- Bi25RuO40 (space group R3): r²SCAN volume of the conventional unit cell (hexagonal axes, 198 atoms) 3303 Å³
- RuIrGeSi (space group No. 31): SevenNet-0 (machine-learned potential) volume of the conventional unit cell (8 atoms) 117.5 Å³